Task: estimate the r²SCAN+U shifted to the HSE06 gap result for MnBO3 (space group P-1).
Answer: calculated absorption onset relative to the band gap 0.09 eV, photon energy at which the direct absorption coefficient reaches 10 μm⁻¹ 1.40 eV, optical absorption coefficient for vertical transitions at a wavelength of 589 nm 21 per μm and theoretical maximum power conversion efficiency of a 0.5 μm thick solar cell from direct absorption 30.1 %

Task: estimate the r²SCAN shifted to the HSE06 gap result for CsPuMo2O8 (space group #164).
Answer: calculated absorption onset relative to the band gap 0.18 eV, photon energy at which the direct absorption coefficient reaches 10 μm⁻¹ 2.97 eV, optical absorption coefficient for vertical transitions at a wavelength of 589 nm 0.00 per μm and theoretical maximum power conversion efficiency of a 0.5 μm thick solar cell from direct absorption 8.7 %

Q: What does r²SCAN+U shifted to the HSE06 gap give for Sr2AlV11O22 (space group #38)?
A: The calculated absorption onset relative to the band gap is 0.03 eV, the photon energy at which the direct absorption coefficient reaches 10 μm⁻¹ is 1.52 eV, the optical absorption coefficient for vertical transitions at a wavelength of 589 nm is 33 per μm and the theoretical maximum power conversion efficiency of a 0.5 μm thick solar cell from direct absorption is 32.4 %.

Task: estimate the r²SCAN+rVV10 shifted to the HSE06 gap result for Tl2CaCeS4 (space group #10).
Answer: calculated absorption onset relative to the band gap 0.81 eV, photon energy at which the direct absorption coefficient reaches 10 μm⁻¹ 2.55 eV, optical absorption coefficient for vertical transitions at a wavelength of 589 nm 2.2 per μm and theoretical maximum power conversion efficiency of a 0.5 μm thick solar cell from direct absorption 12.7 %

Q: What does r²SCAN+U+rVV10 shifted to the HSE06 gap give for CsMn2Br6 (space group #12)?
A: The calculated absorption onset relative to the band gap is 0.03 eV, the photon energy at which the direct absorption coefficient reaches 10 μm⁻¹ is 0.65 eV, the optical absorption coefficient for vertical transitions at a wavelength of 589 nm is 9.5 per μm and the theoretical maximum power conversion efficiency of a 0.5 μm thick solar cell from direct absorption is 15.3 %.

Q: What does r²SCAN shifted to the HSE06 gap with spin–orbit coupling give for Na2BiInBr6 (space group #146)?
A: The calculated absorption onset relative to the band gap is 0.03 eV, the photon energy at which the direct absorption coefficient reaches 10 μm⁻¹ is 2.28 eV, the optical absorption coefficient for vertical transitions at a wavelength of 589 nm is 3.4 per μm and the theoretical maximum power conversion efficiency of a 0.5 μm thick solar cell from direct absorption is 20.4 %.

Q: What does r²SCAN shifted to the HSE06 gap give for Ca3Al2N4 (space group #12)?
A: The calculated absorption onset relative to the band gap is 0.29 eV, the photon energy at which the direct absorption coefficient reaches 10 μm⁻¹ is 3.73 eV, the optical absorption coefficient for vertical transitions at a wavelength of 589 nm is 0.00 per μm and the theoretical maximum power conversion efficiency of a 0.5 μm thick solar cell from direct absorption is 8.3 %.

Task: estimate the r²SCAN shifted to the HSE06 gap result for RbAuH2 (space group #140).
Answer: calculated absorption onset relative to the band gap 1.19 eV, photon energy at which the direct absorption coefficient reaches 10 μm⁻¹ 3.75 eV, optical absorption coefficient for vertical transitions at a wavelength of 589 nm 0.00 per μm and theoretical maximum power conversion efficiency of a 0.5 μm thick solar cell from direct absorption 1.2 %

Task: estimate the r²SCAN+rVV10 shifted to the HSE06 gap result for K3PaBr6 (space group P21/c).
Answer: calculated absorption onset relative to the band gap 0.11 eV, photon energy at which the direct absorption coefficient reaches 10 μm⁻¹ 6.36 eV, optical absorption coefficient for vertical transitions at a wavelength of 589 nm 6.6 per μm and theoretical maximum power conversion efficiency of a 0.5 μm thick solar cell from direct absorption 13.8 %

Task: estimate the r²SCAN+rVV10 shifted to the HSE06 gap result for Na3CePr2S6 (space group #12) (remark: 4f levels left out).
Answer: calculated absorption onset relative to the band gap 0.23 eV, photon energy at which the direct absorption coefficient reaches 10 μm⁻¹ 5.27 eV, optical absorption coefficient for vertical transitions at a wavelength of 589 nm 0.00 per μm and theoretical maximum power conversion efficiency of a 0.5 μm thick solar cell from direct absorption 4.7 %

Task: estimate the r²SCAN shifted to the HSE06 gap result for Na2Mn2TiS6 (space group #12).
Answer: calculated absorption onset relative to the band gap 0.15 eV, photon energy at which the direct absorption coefficient reaches 10 μm⁻¹ 1.50 eV, optical absorption coefficient for vertical transitions at a wavelength of 589 nm 22 per μm and theoretical maximum power conversion efficiency of a 0.5 μm thick solar cell from direct absorption 28.2 %

Q: What does r²SCAN shifted to the HSE06 gap give for Cs2IrTe3O12 (space group C2/m)?
A: The calculated absorption onset relative to the band gap is 0.26 eV, the photon energy at which the direct absorption coefficient reaches 10 μm⁻¹ is 1.75 eV, the optical absorption coefficient for vertical transitions at a wavelength of 589 nm is 3.0 per μm and the theoretical maximum power conversion efficiency of a 0.5 μm thick solar cell from direct absorption is 23.3 %.

Task: estimate the r²SCAN+rVV10 shifted to the HSE06 gap result for RbCeAlS4 (space group P21/m).
Answer: calculated absorption onset relative to the band gap 0.00 eV, photon energy at which the direct absorption coefficient reaches 10 μm⁻¹ 2.03 eV, optical absorption coefficient for vertical transitions at a wavelength of 589 nm 16 per μm and theoretical maximum power conversion efficiency of a 0.5 μm thick solar cell from direct absorption 33.2 %

Task: estimate the r²SCAN+U shifted to the HSE06 gap result for CuCoCrO4 (space group P4122).
Answer: calculated absorption onset relative to the band gap 0.09 eV, photon energy at which the direct absorption coefficient reaches 10 μm⁻¹ 1.82 eV, optical absorption coefficient for vertical transitions at a wavelength of 589 nm 29 per μm and theoretical maximum power conversion efficiency of a 0.5 μm thick solar cell from direct absorption 30.1 %

Task: estimate the r²SCAN shifted to the HSE06 gap result for Li3SmY2Se6 (space group #12) (remark: 4f levels left out).
Answer: calculated absorption onset relative to the band gap 1.12 eV, photon energy at which the direct absorption coefficient reaches 10 μm⁻¹ 3.51 eV, optical absorption coefficient for vertical transitions at a wavelength of 589 nm 0.00 per μm and theoretical maximum power conversion efficiency of a 0.5 μm thick solar cell from direct absorption 1.1 %

Q: What does r²SCAN+rVV10 shifted to the HSE06 gap give for PaHTeSe (space group #160)?
A: The calculated absorption onset relative to the band gap is 0.41 eV, the photon energy at which the direct absorption coefficient reaches 10 μm⁻¹ is 2.21 eV, the optical absorption coefficient for vertical transitions at a wavelength of 589 nm is 2.2 per μm and the theoretical maximum power conversion efficiency of a 0.5 μm thick solar cell from direct absorption is 16.4 %.

Q: What does r²SCAN shifted to the HSE06 gap give for Ta4Ni5Sn5 (space group #82)?
A: The calculated absorption onset relative to the band gap is 0.41 eV, the photon energy at which the direct absorption coefficient reaches 10 μm⁻¹ is 1.24 eV, the optical absorption coefficient for vertical transitions at a wavelength of 589 nm is 70 per μm and the theoretical maximum power conversion efficiency of a 0.5 μm thick solar cell from direct absorption is 14.8 %.

Task: estimate the r²SCAN shifted to the HSE06 gap result for SrPt2S4 (space group #11).
Answer: calculated absorption onset relative to the band gap 0.29 eV, photon energy at which the direct absorption coefficient reaches 10 μm⁻¹ 2.81 eV, optical absorption coefficient for vertical transitions at a wavelength of 589 nm 0.00 per μm and theoretical maximum power conversion efficiency of a 0.5 μm thick solar cell from direct absorption 13.8 %

Task: estimate the r²SCAN+rVV10 shifted to the HSE06 gap result for CsUPo2 (space group #194).
Answer: calculated absorption onset relative to the band gap 0.00 eV, photon energy at which the direct absorption coefficient reaches 10 μm⁻¹ 1.52 eV, optical absorption coefficient for vertical transitions at a wavelength of 589 nm 4.5 per μm and theoretical maximum power conversion efficiency of a 0.5 μm thick solar cell from direct absorption 32.5 %

Task: estimate the r²SCAN shifted to the HSE06 gap result for Rb2Pa(IO3)6 (space group R-3).
Answer: calculated absorption onset relative to the band gap 3.14 eV, photon energy at which the direct absorption coefficient reaches 10 μm⁻¹ 5.66 eV, optical absorption coefficient for vertical transitions at a wavelength of 589 nm 0.45 per μm and theoretical maximum power conversion efficiency of a 0.5 μm thick solar cell from direct absorption 5.1 %

Task: estimate the r²SCAN+rVV10 shifted to the HSE06 gap result for (CH3NH3)2KRuBr6 (space group #164).
Answer: calculated absorption onset relative to the band gap 0.13 eV, photon energy at which the direct absorption coefficient reaches 10 μm⁻¹ 2.30 eV, optical absorption coefficient for vertical transitions at a wavelength of 589 nm 1.4 per μm and theoretical maximum power conversion efficiency of a 0.5 μm thick solar cell from direct absorption 9.1 %

Q: What does r²SCAN+rVV10 shifted to the HSE06 gap give for UH2Br2 (space group #12)?
A: The calculated absorption onset relative to the band gap is 0.10 eV, the photon energy at which the direct absorption coefficient reaches 10 μm⁻¹ is 2.74 eV, the optical absorption coefficient for vertical transitions at a wavelength of 589 nm is 0.00 per μm and the theoretical maximum power conversion efficiency of a 0.5 μm thick solar cell from direct absorption is 8.2 %.

Q: What does r²SCAN+rVV10 shifted to the HSE06 gap give for Bi2Te2Se (space group #11)?
A: The calculated absorption onset relative to the band gap is 0.41 eV, the optical absorption coefficient for vertical transitions at a wavelength of 589 nm is 56 per μm and the theoretical maximum power conversion efficiency of a 0.5 μm thick solar cell from direct absorption is 14.4 %.

Q: What does r²SCAN+U+rVV10 shifted to the HSE06 gap give for CsCrSn2Br8 (space group #2)?
A: The calculated absorption onset relative to the band gap is 0.26 eV, the photon energy at which the direct absorption coefficient reaches 10 μm⁻¹ is 3.59 eV, the optical absorption coefficient for vertical transitions at a wavelength of 589 nm is 0.00 per μm and the theoretical maximum power conversion efficiency of a 0.5 μm thick solar cell from direct absorption is 7.8 %.